Computed values

LaY3S4 [#65]; r²SCAN; absorption of a small sphere in water (400 to 700 nm) 63 μm²/μm³; absorption of a small sphere in water (700 to 1350 nm) 3.5 μm²/μm³